Cs4Sr4(AsO3)3(BO3) in R3, temperature: 300; HSE06 hybrid DFT; lattice thermal conductivity along the most conductive direction at 300 K from the Boltzmann transport equation with HSE06 0.52 W/mK; mean phonon thermal conductivity κ<sub>ph</sub> at 300 K for isotopically pure material (Boltzmann transport, HSE06) 0.51 W/mK; τ<sub>4ph</sub>⁻¹/τ<sub>tot</sub>⁻¹ for heat-carrying phonons at T = 300 K (HSE06, Boltzmann equation) 25.0 %; thermal-conductivity-weighted median phonon mean free path at 300 K from HSE06 BTE calculations 16.1 nm; phonon thermal conductivity along a at 300 K from the BTE with HSE06 force constants 0.52 W/mK; κ<sub>lat</sub> along the b axis at 300 K from the phonon Boltzmann equation in HSE06 0.52 W/mK
Cd2B2O5 in P-1; HSE06 hybrid DFT; lattice thermal conductivity along the most conductive direction at 300 K from the Boltzmann transport equation with HSE06 2.93 W/mK
In<sub>2</sub>Cs<sub>3</sub>As<sub>3</sub> in C2/m, temperature: 300; HSE06 hybrid DFT; lattice thermal conductivity along the most conductive direction at 300 K from the Boltzmann transport equation with HSE06 0.44 W/mK; mean phonon thermal conductivity κ<sub>ph</sub> at 300 K for isotopically pure material (Boltzmann transport, HSE06) 0.27 W/mK; τ<sub>4ph</sub>⁻¹/τ<sub>tot</sub>⁻¹ for heat-carrying phonons at T = 300 K (HSE06, Boltzmann equation) 17.0 %; thermal-conductivity-weighted median phonon mean free path at 300 K from HSE06 BTE calculations 2.6 nm; phonon thermal conductivity along a at 300 K from the BTE with HSE06 force constants 0.16 W/mK; κ<sub>lat</sub> along the b axis at 300 K from the phonon Boltzmann equation in HSE06 0.44 W/mK